First-principles data

r²SCAN with HSE06 band edges gives a missing scandium atom in BaCuScS₃ (space group Cmcm, #63) (at the chemical potential limit most favorable to the defect) an E_form at the VBM (q = +1) of 2.30 eV, an E_form at the VBM (q = 0) of 2.47 eV and an E_form at the VBM (q = -3) of 3.77 eV.
r²SCAN with HSE06 band edges predicts that a substitutional magnesium impurity at the copper site in BiCuW₂O₈ (space group P1̄, #2) (at the chemical potential limit most favorable to the defect) (remark: further charges may be stable) has an E_form at the VBM (q = 0) of 1.62 eV.
r²SCAN with HSE06 band edges predicts that a missing hafnium atom in half-Heusler HfCoSb (space group F4̄3m, #216) (at the chemical potential limit most favorable to the defect) has an E_form at the VBM (q = +1) of 1.81 eV, an E_form at the VBM (q = -1) of 2.38 eV, an E_form at the VBM (q = -2) of 3.49 eV, an E_form at the VBM (q = -3) of 4.63 eV and an E_form at the VBM (q = -4) of 5.92 eV.
r²SCAN with HSE06 band edges predicts that a substitutional nitrogen impurity at the oxygen site in novgorodovaite (Ca₂(C₂O₄)Cl₂·2H₂O) (Wyckoff position 8j (0.11, 0.32, 0.99), chemical potentials set by the decomposition products) has an E_form at the VBM (q = +1) of 0.43 eV, an E_form at the VBM (q = 0) of 3.23 eV and an E_form at the VBM (q = -1) of 6.44 eV.
r²SCAN+rVV10 with HSE06 band edges gives a substitutional nitrogen impurity at the selenium site in CdZnSe₂ (space group P4̄m2, #115) (at the chemical potential limit most favorable to the defect) (remark: further charges may be stable) an E_form at the VBM (q = +1) of 3.78 eV, an E_form at the VBM (q = 0) of 3.06 eV and an E_form at the VBM (q = -1) of 3.29 eV.
r²SCAN with HSE06 band edges gives interstitial In in In2O3 (space group Pbcn) (in the growth that favours it most) (remark: further charges may be stable) an E_form at the VBM (q = +3) of -3.18 eV and an E_form at the VBM (q = 0) of 4.05 eV.
r²SCAN with HSE06 band edges gives S vacancy in Mg3SeS2 (space group Immm) (in the growth that favours it most) (remark: further charges may be stable) an E_form at the VBM (q = +2) of -2.78 eV, an E_form at the VBM (q = +1) of -0.90 eV and an E_form at the VBM (q = 0) of 1.43 eV.
r²SCAN with HSE06 band edges predicts that a substitutional lithium impurity at the mercury site in AgHg₂BS₄ (space group Pmn2₁, #31) (at the chemical potential limit most favorable to the defect) has an E_form at the VBM (q = +1) of 0.19 eV and an E_form at the VBM (q = -1) of 0.93 eV.
r²SCAN+rVV10 with HSE06 band edges gives sulfur on the selenium site in Ba₂HfSe₂S₂ (space group I4/mmm, #139) (at the chemical potential limit most favorable to the defect) (remark: further charges may be stable) an E_form at the VBM (q = 0) of -0.06 eV and an E_form at the VBM (q = -1) of 1.97 eV.
r²SCAN with HSE06 band edges predicts that a substitutional chromium impurity at the magnesium site in MgZn₃O₄ (space group Pmn2₁, #31) (at the chemical potential limit most favorable to the defect) (remark: further charges may be stable) has an E_form at the VBM (q = +4) of -2.57 eV, an E_form at the VBM (q = +3) of -3.07 eV, an E_form at the VBM (q = +2) of -3.09 eV and an E_form at the VBM (q = +1) of -1.11 eV.
r²SCAN+rVV10 with HSE06 band edges predicts that a missing mercury atom in MgHgCd₂Se₄ (space group I4̄2m, #121) (at the chemical potential limit most favorable to the defect) has an E_form at the VBM (q = +4) of 2.17 eV, an E_form at the VBM (q = +3) of 1.78 eV, an E_form at the VBM (q = +2) of 1.51 eV, an E_form at the VBM (q = 0) of 2.44 eV, an E_form at the VBM (q = -1) of 2.70 eV and an E_form at the VBM (q = -2) of 3.67 eV.
r²SCAN with HSE06 band edges gives a substitutional germanium impurity at the silicon site in Ti₂Pt₂SnSi (space group Pm, #6) (1b site (0.62, 0.5, 0.37), under growth conditions most favorable to the defect) (remark: Its formation energy is below zero at every Fermi level, so either the crystal takes up this defect in bulk, or a competing phase that would limit it isn't listed) an E_form at the VBM (q = 0) of -0.12 eV.
r²SCAN+rVV10 with HSE06 band edges gives hydrogen in an interstitial position in Nb₃SBr₇ (space group P3m1, #156) (at the chemical potential limit most favorable to the defect) an E_form at the VBM (q = +1) of 0.78 eV, an E_form at the VBM (q = 0) of 1.44 eV and an E_form at the VBM (q = -1) of 2.77 eV.
r²SCAN with HSE06 band edges predicts that Mg on Ga's site in Cu3In2GaSe6 (space group C2) (in the growth that favours it most) has an E_form at the VBM (q = 0) of 0.69 eV and an E_form at the VBM (q = -1) of 0.73 eV.
r²SCAN+rVV10 with HSE06 band edges gives Bi vacancy in BiInS3 (space group P21/m) (in the growth that favours it most) an E_form at the VBM (q = +3) of -0.09 eV, an E_form at the VBM (q = +2) of -0.13 eV, an E_form at the VBM (q = +1) of 0.09 eV, an E_form at the VBM (q = 0) of 1.82 eV, an E_form at the VBM (q = -1) of 2.13 eV and an E_form at the VBM (q = -2) of 4.04 eV.
r²SCAN+rVV10 with HSE06 band edges predicts that a substitutional tin impurity at the indium site in Li₂In₂SiSe₆ (space group Cc, #9) (at (0.02, 0.4, 0.31) on Wyckoff site 4a, growth optimized to form this defect) has an E_form at the VBM (q = +1) of -1.03 eV, an E_form at the VBM (q = 0) of 0.54 eV and an E_form at the VBM (q = -1) of 2.37 eV.
r²SCAN with HSE06 band edges gives calcium on the lithium site in Li₂CaGeO₄ (lithium calcium germanate) (space group I4̄2m, #121) (at the chemical potential limit most favorable to the defect) an E_form at the VBM (q = +1) of -1.91 eV and an E_form at the VBM (q = -1) of 8.41 eV.
r²SCAN with HSE06 band edges gives calcium on the cesium site in cubic perovskite cesium calcium fluoride (space group Pm3̄m, #221) (at the chemical potential limit most favorable to the defect) an E_form at the VBM (q = +1) of -5.54 eV, an E_form at the VBM (q = 0) of 2.50 eV, an E_form at the VBM (q = -1) of 11.09 eV, an E_form at the VBM (q = -2) of 20.50 eV and an E_form at the VBM (q = -3) of 30.26 eV.
r²SCAN with HSE06 band edges predicts that a missing sulfur atom in Cd₄BeS₅ (space group I4̄, #82) (2c position, (x, y, z) = (0, 0.5, 0.25), growth chemical potentials minimizing the defect's E_form) has an E_form at the VBM (q = +2) of -1.30 eV, an E_form at the VBM (q = +1) of 0.39 eV, an E_form at the VBM (q = 0) of 1.20 eV, an E_form at the VBM (q = -1) of 3.91 eV and an E_form at the VBM (q = -2) of 6.82 eV.
r²SCAN with HSE06 band edges gives a substitutional lanthanum impurity at the strontium site in SrBe₂N₂ (space group I4/mcm, #140) (at the chemical potential limit most favorable to the defect) an E_form at the VBM (q = +1) of -2.68 eV and an E_form at the VBM (q = 0) of 0.35 eV.
r²SCAN with HSE06 band edges predicts that a substitutional magnesium impurity at the aluminum site in Sr₆YAl(BO₃)₆ (space group R3̄, #148) (at the chemical potential limit most favorable to the defect) (remark: further charges may be stable) has an E_form at the VBM (q = 0) of 0.82 eV and an E_form at the VBM (q = -1) of 2.25 eV.
r²SCAN+rVV10 with HSE06 band edges gives hydrogen in an interstitial position in BaGaAlTe₄ (space group P4/nbm, #125) (at the chemical potential limit most favorable to the defect) an E_form at the VBM (q = +1) of 0.88 eV and an E_form at the VBM (q = -1) of 3.68 eV.
r²SCAN+rVV10 with HSE06 band edges predicts that a substitutional tin impurity at the indium site in AgZn₂InTe₄ (space group I4̄2m, #121) (at the chemical potential limit most favorable to the defect) has an E_form at the VBM (q = +1) of -0.09 eV, an E_form at the VBM (q = 0) of 0.90 eV and an E_form at the VBM (q = -1) of 2.23 eV.
r²SCAN with HSE06 band edges gives a missing beryllium atom in ZnBe₃Se₄ (space group P4̄3m, #215) (at the chemical potential limit most favorable to the defect) an E_form at the VBM (q = +2) of 1.95 eV, an E_form at the VBM (q = -1) of 2.57 eV and an E_form at the VBM (q = -2) of 3.81 eV.